Calculated properties

[r²SCAN] Sc₃Ir₂Cu [Cmmm, #65]: B_0 = 146 GPa